First-principles data

Ba2LuInS5 (Cmc21); r2SCAN+rVV10; electric field gradient (EFG) Vzz at lutetium nuclei 6.03 ×10²¹ V/m²; EFG asymmetry (Lu) 0.56; Lu quadrupolar coupling constant CQ (absolute value) 509 MHz; highest nuclear quadrupole resonance frequency of lutetium 106 MHz; electric field gradient (EFG) Vzz at indium nuclei 11.8 ×10²¹ V/m²; EFG asymmetry (In) 0.78
RhY₆Te₅ (C2/m, monoclinic); r2SCAN+rVV10; electric field gradient (EFG) Vzz at rhodium nuclei 5.56 ×10²¹ V/m²; EFG asymmetry (Rh) 0.59
Al₆Cd₄PoO₁₂ (I-43m, cubic); r2SCAN meta-GGA; electric field gradient (EFG) Vzz at polonium nuclei 0.00 ×10²¹ V/m²; electric field gradient (EFG) Vzz at oxygen nuclei -4.29 ×10²¹ V/m²; EFG asymmetry (O) 0.37; O quadrupolar coupling constant CQ (absolute value) 2.65 MHz; highest nuclear quadrupole resonance frequency of oxygen 0.776 MHz
Ba3LaO4 (I4/mmm); r2SCAN meta-GGA; electric field gradient (EFG) Vzz at lanthanum nuclei -20.3 ×10²¹ V/m²; EFG asymmetry (La) 0.00; La quadrupolar coupling constant CQ (absolute value) 101 MHz; highest nuclear quadrupole resonance frequency of lanthanum 21.7 MHz
PtSr₂BaO₆ (P2₁/c, monoclinic); r2SCAN meta-GGA; electric field gradient (EFG) Vzz at barium nuclei -12.7 ×10²¹ V/m²; EFG asymmetry (Ba) 0.40; Ba quadrupolar coupling constant CQ (absolute value) 72.6 MHz; highest nuclear quadrupole resonance frequency of barium 37.2 MHz; electric field gradient (EFG) Vzz at strontium nuclei -6.00 ×10²¹ V/m²; EFG asymmetry (Sr) 0.98
K2TaI2Br4 (P-1); r2SCAN+rVV10; electric field gradient (EFG) Vzz at potassium nuclei -0.28 ×10²¹ V/m²; EFG asymmetry (K) 0.92; K quadrupolar coupling constant CQ (absolute value) 0.415 MHz; highest nuclear quadrupole resonance frequency of potassium 0.235 MHz; electric field gradient (EFG) Vzz at tantalum nuclei 19.3 ×10²¹ V/m²; EFG asymmetry (Ta) 0.61
ScCoGa2 (Cmcm); r2SCAN meta-GGA; electric field gradient (EFG) Vzz at scandium nuclei -3.14 ×10²¹ V/m²; EFG asymmetry (Sc) 0.55; Sc quadrupolar coupling constant CQ (absolute value) 16.7 MHz; highest nuclear quadrupole resonance frequency of scandium 3.47 MHz; electric field gradient (EFG) Vzz at cobalt nuclei 1.83 ×10²¹ V/m²; EFG asymmetry (Co) 0.91
ZrBaCl₆ (C2/c, monoclinic); r2SCAN+rVV10; electric field gradient (EFG) Vzz at barium nuclei 5.77 ×10²¹ V/m²; EFG asymmetry (Ba) 0.05; Ba quadrupolar coupling constant CQ (absolute value) 32.9 MHz; highest nuclear quadrupole resonance frequency of barium 16.5 MHz; electric field gradient (EFG) Vzz at zirconium nuclei -3.81 ×10²¹ V/m²; EFG asymmetry (Zr) 0.20
Bi₆Ba₃GeSe₁₃ (P2₁/m, monoclinic); r2SCAN+rVV10; electric field gradient (EFG) Vzz at germanium nuclei -0.62 ×10²¹ V/m²; EFG asymmetry (Ge) 0.86; Ge quadrupolar coupling constant CQ (absolute value) 2.95 MHz; highest nuclear quadrupole resonance frequency of germanium 0.462 MHz
IrMo₂B₂ (Immm, orthorhombic); r2SCAN meta-GGA; electric field gradient (EFG) Vzz at molybdenum nuclei -1.60 ×10²¹ V/m²; Mo quadrupolar coupling constant CQ (absolute value) 0.854 MHz; highest nuclear quadrupole resonance frequency of molybdenum 0.256 MHz; electric field gradient (EFG) Vzz at boron nuclei -0.43 ×10²¹ V/m²
SnSrTeO₆ (P-31c, trigonal); r2SCAN meta-GGA; electric field gradient (EFG) Vzz at tellurium nuclei 2.70 ×10²¹ V/m²; EFG asymmetry (Te) 0.00; electric field gradient (EFG) Vzz at oxygen nuclei 10.2 ×10²¹ V/m²; EFG asymmetry (O) 0.75; O quadrupolar coupling constant CQ (absolute value) 6.33 MHz; highest nuclear quadrupole resonance frequency of oxygen 1.75 MHz
MgGa8Al2 (P-1); r2SCAN meta-GGA; electric field gradient (EFG) Vzz at magnesium nuclei -0.61 ×10²¹ V/m²; EFG asymmetry (Mg) 0.19; Mg quadrupolar coupling constant CQ (absolute value) 2.93 MHz; highest nuclear quadrupole resonance frequency of magnesium 0.873 MHz; electric field gradient (EFG) Vzz at aluminum nuclei 0.55 ×10²¹ V/m²; EFG asymmetry (Al) 0.16
Sn₃Ir₄Ba₂Sb (P-4m2, tetragonal); r2SCAN meta-GGA; electric field gradient (EFG) Vzz at barium nuclei 2.46 ×10²¹ V/m²; EFG asymmetry (Ba) 0.29; Ba quadrupolar coupling constant CQ (absolute value) 14.0 MHz; highest nuclear quadrupole resonance frequency of barium 7.12 MHz; electric field gradient (EFG) Vzz at antimony nuclei -13.1 ×10²¹ V/m²; EFG asymmetry (Sb) 0.00
InMnYTe₃ (Pnma, orthorhombic); r2SCAN+rVV10; electric field gradient (EFG) Vzz at indium nuclei -1.58 ×10²¹ V/m²; EFG asymmetry (In) 0.17; In quadrupolar coupling constant CQ (absolute value) 29.6 MHz; highest nuclear quadrupole resonance frequency of indium 4.92 MHz
YRbTe₂ (P6₃/mmc, hexagonal); r2SCAN+rVV10; electric field gradient (EFG) Vzz at rubidium nuclei -4.02 ×10²¹ V/m²; EFG asymmetry (Rb) 0.00; Rb quadrupolar coupling constant CQ (absolute value) 13.0 MHz; highest nuclear quadrupole resonance frequency of rubidium 6.49 MHz; electric field gradient (EFG) Vzz at yttrium nuclei 0.16 ×10²¹ V/m²; EFG asymmetry (Y) 0.00
CoCdIO₆ (P312, trigonal); r2SCAN meta-GGA; electric field gradient (EFG) Vzz at cadmium nuclei -4.06 ×10²¹ V/m²; EFG asymmetry (Cd) 0.00; electric field gradient (EFG) Vzz at cobalt nuclei 0.09 ×10²¹ V/m²; EFG asymmetry (Co) 0.00; Co quadrupolar coupling constant CQ (absolute value) 0.915 MHz; highest nuclear quadrupole resonance frequency of cobalt 0.196 MHz